r²SCAN+SOC run on orthorhombic La₃ZnCd [No. 63] finished: volume of the unit cell (20 atoms) = 604.2 Å³
DFT-PBE run on BaScAlB2O7 [R3] finished: cell volume (hexagonal axes) = 594.5 Å³, number of atoms in the cell = 36
DFT-r2SCAN run on orthorhombic LaAg₅Se₄ [No. 71] finished: unit-cell volume = 488.4 Å³, number of formula units Z = 2, volume per atom = 24.42 Å³
PW91 run on cubic AuZn₃ [No. 221] finished: unit cell volume = 60.98 Å³, number of atoms in the cell = 4
DFT-r2SCAN run on trigonal Zn₂PbAs₂ [No. 164] finished: unit cell volume = 110.9 Å³, number of formula units Z = 1
r²SCANh run on Ca2TiO4 [Fd-3m] finished: unit cell volume = 747.0 Å³, number of formula units Z = 8
r²SCAN+SOC run on scheelite-type silver pertechnetate [No. 88] finished: volume of the unit cell = 324.3 Å³, number of atoms in the cell = 24
DFT-PBE run on orthorhombic lithium trifluoroberyllate [No. 20] finished: cell volume V = 235.2 Å³, number of formula units Z = 4
vdW-DF-C09 run on trigonal tellurium finished: volume of the unit cell = 96.87 Å³, number of atoms in the cell = 3
PET-OMat-S (machine-learned potential) run on tetragonal MgTaN₂ [No. 123] finished: volume of the conventional unit cell = 41.32 Å³, number of formula units Z = 1, volume per atom = 10.33 Å³
DFT-r2SCAN run on trigonal Ba₅V₅O₁₄ [No. 164] finished: cell volume = 347.3 Å³, number of formula units Z = 1
PET-MAD-S 1.6 (machine-learned potential) run on tetragonal Zn₂PbP₂ [No. 115] finished: unit-cell volume = 99.19 Å³, number of atoms in the cell = 5